tetragonal Ca2MgAg4Zn3 (P-4m2); r2SCAN; colour CIELAB (L*) 93; colour CIELAB (a*) 0.00; colour CIELAB (b*) 2; colour CIELAB (C*) 2
cubic Laves phase ZrZn2; r2SCAN; colour CIELAB (L*) 78; colour CIELAB (a*) 2; colour CIELAB (b*) 10; colour CIELAB (C*) 10
monoclinic La8IrAg2 (C2/m); r2SCAN; colour CIELAB (L*) 84; colour CIELAB (a*) -1; colour CIELAB (b*) 6; colour CIELAB (C*) 6
SrIr2In9 (P6/mmm); r2SCAN; colour CIELAB (L*) 83; colour CIELAB (a*) -1; colour CIELAB (b*) 2; colour CIELAB (C*) 2
hexagonal Ti2CAs (P63/mmc); r2SCAN; colour CIELAB (L*) 73; colour CIELAB (a*) 3; colour CIELAB (b*) 1; colour CIELAB (C*) 3
Y2Pd5Cu2Zn (P4/mbm); r2SCAN; colour CIELAB (L*) 82; colour CIELAB (a*) 1; colour CIELAB (b*) 5; colour CIELAB (C*) 5
trigonal PtAg2 (P-3m1); r2SCAN; colour CIELAB (L*) 81; colour CIELAB (a*) 3; colour CIELAB (b*) 2; colour CIELAB (C*) 4
CaLaBi6 (P4/mmm); r2SCAN+rVV10; colour CIELAB (L*) 87; colour CIELAB (a*) 2; colour CIELAB (b*) 3; colour CIELAB (C*) 4
orthorhombic Ca2LaAu3 (Cmmm); r2SCAN; colour CIELAB (L*) 83; colour CIELAB (a*) -11; colour CIELAB (b*) 40; colour CIELAB (C*) 42
cubic RhIr3 (Pm-3m); r2SCAN; colour CIELAB (L*) 90; colour CIELAB (a*) 0.00; colour CIELAB (b*) 0.00; colour CIELAB (C*) 0.00
cubic Mg3Al (Pm-3m); r2SCAN; colour CIELAB (L*) 94; colour CIELAB (a*) -1; colour CIELAB (b*) -1; colour CIELAB (C*) 1
monoclinic Ti2Pt4Zn3 (C2/m); r2SCAN; colour CIELAB (L*) 78; colour CIELAB (a*) -1; colour CIELAB (b*) 2; colour CIELAB (C*) 3